Computed values

According to r2SCAN, NdCoGa (Pnma) (remark: metallic, and in good metals electrons carry most of the heat) has a B/G ratio of 1.61, a longitudinal sound velocity of 4.09 km s⁻¹, a sound velocity v_T (shear mode) of 2.38 km s⁻¹, a v_m of 2.65 km s⁻¹, a Debye temperature of 293 K and a minimum phonon thermal conductivity of 0.68 W/mK. At the r2SCAN+rVV10 with HSE06 band edges level, a Tl self-interstitial in TlLuTe2 (No. 166) shows a number of singly occupied orbitals in the +1 charge state of 0.00 and a number of singly occupied orbitals in the 0 charge state of 1. At the r2SCAN level, GaTaO4 (No. 30) (at 300 K) shows a frequency at 50% cumulative lattice thermal conductivity of 65 cm-1 and a frequency at 90% cumulative lattice thermal conductivity of 267 cm-1. According to r2SCAN, NbVMo (No. 74) has a DOS at the Fermi level of 0.46 per eV per atom. At the r2SCAN+rVV10 level, Ag3Zn4F12 (No. 204) shows a ρ_calc of 5.60 g/cm3, an energy relative to competing phases of 25 meV per atom, a cohesive energy of the solid of 3.51 eV/atom and a N(E_F) of 0.77 per eV per atom. According to r2SCAN, CaCr2O7 (No. 4) has a calcium electric field gradient (V_zz) of 2.29 ×10²¹ V/m², a η_Q(Ca) of 0.77, a magnitude of e²qQ/h at the Ca site of 2.26 MHz and a Ca NQR frequency ν_NQR (highest line) of 0.455 MHz. At the r2SCAN with HSE06 band edges level, a substitutional F impurity at the S site in YCuTeS (No. 14) (in the growth that favours it most) shows an E_form at the VBM (q = +1) of 1.06 eV, an E_form at the VBM (q = 0) of 2.19 eV and an E_form at the VBM (q = -1) of 3.73 eV. According to r2SCAN+rVV10, (B2O3)0.46(SrO)0.54 glass (remark: a learned potential made the glass) has a volumetric mass density of 3.360 g/cm3, a tensile modulus of 49.274 GPa, an average coordination number of the cations of 4.792, a mean bond length ⟨d⟩ of 2.104 angstrom and a formation energy of -2.877 eV/atom. At the r2SCAN+rVV10 level, (HfO2)0.847(Y2O3)0.058(TiO2)0.095 glass (remark: a learned potential made the glass) shows a constant-volume specific heat (harmonic approximation, 500 K) of 0.350 kJ/(kg K) and a constant-volume specific heat (harmonic approximation, 600 K) of 0.361 kJ/(kg K). According to r2SCAN, Tl2BaNp3O12 (No. 166) has a N(E_F) including spin-orbit coupling of 0.54 per eV per atom. At the r2SCAN+rVV10 shifted to the HSE06 gap level, IO3 (No. 2) shows a zero-frequency electronic refractive index of 2.18, an ε_inf of 4.77, an optical constant n at 589 nm of 2.28, a long-wavelength birefringence of 0.322, a birefringence at a wavelength of 589 nm of 0.390 and a V_d of 15. According to HSE06, K7Fe5S10 (No. 15) has a computed band gap of 2.3 eV. At the r2SCAN level, SrCa (Pmmn) shows a computed band gap of 0.0 eV. At the r2SCAN shifted to the HSE06 gap level, CaEuNBr (R3m) shows a refractive index perpendicular to the c axis at 589 nm of 2.57 and a refractive index n in the crystallographic c direction at λ = 589 nm of 2.50. According to r2SCAN, Ta5Ru6Sn (No. 10) has a DOS at the Fermi level of 0.54 per eV per atom. According to r2SCAN+D3(BJ), TiNBr (No. 166) (-1% uniaxial strain along [11-20]) has a wavenumber of the lowest-lying optical phonon at the Brillouin zone centre (negative if imaginary) of 83.99 cm-1. According to r2SCAN, ErNi4Cd (No. 216) has a phonon energy at 50% accumulation of the 77 K electrical resistivity of 18 meV. According to r2SCAN, YPd5Al2 (I4/mmm) has a real part of the dielectric function at 633 nm of 2.2 and an Im(ε) at 633 nm of 15. According to an optimally tuned hybrid with spin-orbit coupling, α-Zn3P2 (P42/nmc) has a computed band gap of 1.2 eV. In experiments on it, the band gap is 1.5 eV. According to r2SCAN, a Ti3Cu4/Ga2AsP(001) Schottky junction has an interfacial energy γ of -0.31 J/m2. According to r2SCAN+rVV10 with HSE06 band edges, a substitutional N impurity at the Se site in ordered Mg0.5Cd0.5Se (No. 115) (in the growth that favours it most) has an E_form at the VBM (q = +3) of 3.28 eV, an E_form at the VBM (q = +2) of 3.08 eV, an E_form at the VBM (q = +1) of 3.13 eV, an E_form at the VBM (q = 0) of 3.21 eV and an E_form at the VBM (q = -1) of 3.76 eV. At the r2SCAN level, Zn3Sn (No. 2) shows a resistivity–mean free path product along the worst axis of 31.0 ×10⁻¹⁶ Ω m². At the r2SCAN level, Cr2ZrSe4 (No. 12) shows a mean Bader basin volume V_Bader of Cr of 11.4 Å³, a mean Bader basin volume V_Bader of Zr of 14.5 Å³ and a mean Bader basin volume V_Bader of Se of 28.4 Å³. At the OFR2 level, AlSe (Fm-3m) shows a formation energy from the elements of -0.5 eV/atom.